With r²SCAN, we obtain for changchengite (BiIrS) a cell volume (12 atoms) of 236.8 Å³.
Calculations on Ag3 Pd3 Sn2 (Pmm2) with GGA-PBEsol yield a cell volume of 133.7 Å³, a number of formula units Z of 1 and a volume per atom of 16.72 Å³.
Calculations on RuCuTi2 (Fm-3m) with optB88-vdW yield a cell volume of 233.5 Å³, a number of formula units Z of 4 and a volume per atom of 14.59 Å³.
With r²SCAN, we obtain for Ca2LaTaO6 (R-3) a cell volume (hexagonal axes) of 433.6 Å³ and a number of atoms in the cell of 30.
Calculations on GeSiO4 (Cmmm) with GGA-PBE yield a cell volume of 107.2 Å³ and a number of formula units Z of 2.
Calculations on fcc Sc with LDA yield a cell volume (4 atoms) of 89.19 Å³.
Calculations on B1 In1 N2 (P-4m2) with r2SCAN+D3(BJ) yield a cell volume of 39.78 Å³ and a number of formula units Z of 1.
With SCAN+rVV10, we obtain for ordered Al₀.₅In₀.₂₅Ga₀.₂₅P₀.₂₅Sb₀.₇₅ (Amm2) a cell volume (16 atoms) of 447.0 Å³ and a volume per atom of 27.94 Å³.
Calculations on Ir with CHGNet 0.3.0 (machine-learned potential) yield a cell volume of 58.25 Å³ and a number of atoms in the cell of 4.
Calculations on Cl4 Cs2 In1 Tl1 (P2/m) with r2SCAN+rVV10 yield a cell volume (8 atoms) of 291.0 Å³.
With GGA-PBEsol, we obtain for PuS (Pm-3m) a cell volume of 37.91 Å³ and a number of atoms in the cell of 2.
Calculations on Ba2 O5 Se1 (Pnma) with r²SCAN yield a cell volume (32 atoms) of 499.5 Å³ and a volume per atom of 15.61 Å³.
With MACE-MPA-0 (machine-learned potential), we obtain for C2 Si1 Ta2 Ti1 (P-3m1) a cell volume of 76.24 Å³, a number of formula units Z of 1 and a volume per atom of 12.71 Å³.
Calculations on Mn4SiB2 (Cmmm) with r²SCAN yield a cell volume of 145.3 Å³, a number of atoms in the cell of 14 and a volume per atom of 10.38 Å³.
With optB88-vdW, we obtain for 3C-SiC a cell volume of 85.84 Å³, a number of atoms in the cell of 8 and a volume per atom of 10.73 Å³.
With r2SCANh, we obtain for Os1 Si1 Te1 (P2₁/c) a cell volume of 221.9 Å³ and a number of formula units Z of 4.
With r2SCAN+rVV10, we obtain for PtSeS (P3m1) a cell volume (Z = 1) of 59.46 Å³.
With rSCAN, we obtain for Al3 N1 P2 (P3m1) a cell volume (Z = 1) of 101.1 Å³ and a volume per atom of 16.86 Å³.
Calculations on Co11 Hf2 (P-1) with r²SCAN yield a cell volume of 164.1 Å³ and a number of atoms in the cell of 13.
With SevenNet-0 (machine-learned potential), we obtain for Co2 Hf3 Si3 (Cmcm) a cell volume of 487.4 Å³ and a number of atoms in the cell of 32.
Calculations on CoSnF6 (R-3) with r²SCAN yield a cell volume (hexagonal axes) of 316.3 Å³ and a number of formula units Z of 3.
Calculations on In1 O3 Sc1 (R-3) with r²SCAN yield a cell volume (hexagonal axes) of 366.3 Å³ and a number of formula units Z of 6.
Calculations on Co5 Fe4 Ge4 Sm1 (I4/mcm) with GGA-PBE yield a cell volume of 738.6 Å³ and a number of formula units Z of 4.
Calculations on Al2 Ga2 N3 P1 (R3m) with PET-MAD-S 1.6 (machine-learned potential) yield a cell volume (hexagonal axes) of 305.5 Å³ and a number of atoms in the cell of 24.
With r²SCAN, we obtain for Al2 Hf1 Nd1 (R-3m) a cell volume (hexagonal axes, Z = 60) of 5239 Å³.
With LDA, we obtain for Ge2 Si1 Sn1 (P3m1) a cell volume of 294.2 Å³, a number of formula units Z of 3 and a volume per atom of 24.52 Å³.
With LDA, we obtain for cubic BAs (F-43m) a cell volume of 106.0 Å³, a number of formula units Z of 4 and a volume per atom of 13.24 Å³.
With PET-OMat-S (machine-learned potential), we obtain for ordered Sn₀.₈Si₀.₂ (R-3m) a cell volume (hexagonal axes) of 996.2 Å³, a number of atoms in the cell of 30 and a volume per atom of 33.21 Å³.
Calculations on rock-salt GaAs (Fm-3m) with GFN1-xTB (tight binding) yield a cell volume of 157.3 Å³ and a number of formula units Z of 4.
With TM, we obtain for As2 Ir1 Li1 O6 (R3) (remark: doubtful: it relaxed to a cell whose proportions differ from the given one's by over 8%) a cell volume (hexagonal axes) of 336.9 Å³, a number of atoms in the cell of 30 and a volume per atom of 11.23 Å³.
With GGA-PBEsol, we obtain for Hg1 Mg5 S1 Se5 (R3) a cell volume (hexagonal axes, 36 atoms) of 933.3 Å³.
With r2SCAN+D4, we obtain for Mg1 S1 (R3m) a cell volume (hexagonal axes, Z = 9) of 404.4 Å³.